DFT results

triclinic KLi3PbO4 in P-1, no. 2, (120) face, Li-terminated, with Li, Li and 3 O beneath | r2SCAN meta-GGA | E_SS − E_V (filled surface states): 0.90 eV | E_CBM − E_SS (lowest unoccupied surface state): 0.14 eV | scalar surface stress ½ Tr f (positive if tensile): 0.8 N/m
orthorhombic Sr2YGaTe5 in Cmc2_1, no. 36, (100) face, Sr2YGaTe5-terminated, with Sr2YGaTe5 beneath | r2SCAN+rVV10 | E_SS − E_V (filled surface states): 0.15 eV | scalar surface stress ½ Tr f (positive if tensile): 0.2 N/m
rhombohedral CaAl2As2O7 in R32, no. 155, (10-11) face, terminated by a half layer of Ca, with O beneath | r2SCAN meta-GGA | E_SS − E_V (filled surface states): 0.50 eV | E_CBM − E_SS (lowest unoccupied surface state): 1.04 eV | scalar surface stress ½ Tr f (positive if tensile): 2.3 N/m
tetragonal CaZnSbF in P4/nmm, no. 129, (101) face, Ca-terminated, with ZnF beneath | r2SCAN meta-GGA | E_SS − E_V (filled surface states): 0.29 eV | scalar surface stress ½ Tr f (positive if tensile): 0.0 N/m
orthorhombic Al2SeO6 in Pnnm, no. 58, (001) face, terminated by a half layer of SeO2, with 2 O beneath | r2SCAN meta-GGA | E_SS − E_V (filled surface states): 1.19 eV | E_CBM − E_SS (lowest unoccupied surface state): 0.10 eV | scalar surface stress ½ Tr f (positive if tensile): 0.9 N/m
monoclinic Sr2DyRuO6 in P2_1/c, no. 14, (10-1) face, O-terminated, with O and O beneath | r2SCAN meta-GGA (remark: 4f levels left out) | E_SS − E_V (filled surface states): 0.17 eV | scalar surface stress ½ Tr f (positive if tensile): 0.7 N/m
melilite-type Dy2Be2GeO7, (100) face, O-terminated, with Dy beneath | r2SCAN meta-GGA (remark: 4f levels left out) | E_SS − E_V (filled surface states): 0.30 eV | E_CBM − E_SS (lowest unoccupied surface state): 0.26 eV | scalar surface stress ½ Tr f (positive if tensile): -1.8 N/m
trigonal dichromium trisulfide (Cr2S3) in P-31c, no. 163, (10-10) face, Cr3S4-terminated, with Cr2S4 beneath | r2SCAN meta-GGA | E_SS − E_V (filled surface states): 0.46 eV | scalar surface stress ½ Tr f (positive if tensile): 0.2 N/m
SrTaF7 in P21/m, (001) surface, ending in half a plane of F over half a plane of F and TaF2 | r2SCAN meta-GGA | E_SS − E_V (filled surface states): 0.63 eV | scalar surface stress ½ Tr f (positive if tensile): 1.1 N/m
rhombohedral strontium orthoborate (Sr3(BO3)2) in R-3c, no. 167, (01-12) face, O-terminated, with Sr beneath | r2SCAN meta-GGA | E_SS − E_V (filled surface states): 0.36 eV | E_CBM − E_SS (lowest unoccupied surface state): 0.80 eV | scalar surface stress ½ Tr f (positive if tensile): 0.6 N/m
scheelite-type calcium wolframate, (112) face, O-terminated, with O beneath | r2SCAN meta-GGA | E_SS − E_V (filled surface states): 0.28 eV | scalar surface stress ½ Tr f (positive if tensile): 0.7 N/m
triclinic Ca3Fe4V6O24 in P-1, no. 2, (010) face, O-terminated, with FeO2 beneath | r2SCAN+U | E_SS − E_V (filled surface states): 0.27 eV | E_CBM − E_SS (lowest unoccupied surface state): 0.17 eV | scalar surface stress ½ Tr f (positive if tensile): 2.1 N/m